Calculations on the barium copper chromium fluoride BaCuCrF$_7$ (C2) with HSE06 yield a theoretical band gap of 4.3 eV.